- Mg2Ti2Zr (#139): DFT-r2SCAN formation energy from the elements 0.09 eV per atom
- Rb2SrCdAs2 (#115): MS2 (remark: doubtful: it includes the strain energy of another functional's geometry) formation energy from the elements -0.64 eV per atom
- Ta3Ni7 (#2): r2SCAN+rVV10 formation energy from the elements -0.31 eV per atom
- ordered Mg0.5Zn0.5Zr (#123): DFT-r2SCAN formation energy from the elements -0.08 eV per atom
- ZnFeAlO4 (#74): r2SCAN+U formation energy from the elements -2.33 eV per atom
- La5P4O (I4): r2SCAN+rVV10 formation energy from the elements -2.03 eV per atom
- WGa8 (#139): DFT-r2SCAN formation energy from the elements 0.23 eV per atom
- Ca5In2Sb6 (#55): HSE06+D3 formation energy from the elements -0.91 eV per atom
- Ag2CdHfS2Te2 (#42): rev-vdW-DF2 formation energy from the elements -0.54 eV per atom
- Ba8PdO2 (#12): r2SCAN+rVV10 formation energy from the elements -1.13 eV per atom
- Ag2Sc2NpSe6 (#12): r2SCAN+rVV10 formation energy from the elements -1.34 eV per atom
- NbRu5Al4 (#123): PET-OMAD-S (machine-learned potential) formation energy from the elements -0.61 eV per atom
- PtHgS2 (#156): WC (remark: doubtful: it includes the strain energy of another functional's geometry) formation energy from the elements -0.27 eV per atom
- Y8GeSi3Se4 (#166): DFT-r2SCAN formation energy from the elements -1.54 eV per atom
- (Ga0.75Rh0.25)2O3 (#167), random-alloy phase: DFT-r2SCAN formation energy from the elements -1.76 eV per atom
- KH (Fm-3m): r2SCAN+rVV10 formation energy from the elements -0.31 eV per atom [lab value: formation enthalpy = -57.9 kJ/mol (NaCl type, 298 K)]
- In2Al2NSb3 (#25): DFT-PBEsol formation energy from the elements -0.09 eV per atom
- cubic Laves phase LuAl2: SCAN formation energy from the elements -0.51 eV per atom
- InSi (#66): DFT-PBEsol formation energy from the elements 0.03 eV per atom
- SrMg2Pd2 (#139): DFT-r2SCAN formation energy from the elements -0.58 eV per atom
- Cu3ZnS3Cl (#160): DFT-r2SCAN formation energy from the elements -0.53 eV per atom
- Ba2GdInSe5 (Cmc21): BEEF-vdW formation energy from the elements -1.69 eV per atom
- Ni0.625Cu0.375O (#225), random-alloy phase: r2SCAN+U formation energy from the elements -1.01 eV per atom
- PbGeSi (#164): DFT-r2SCAN formation energy from the elements 0.16 eV per atom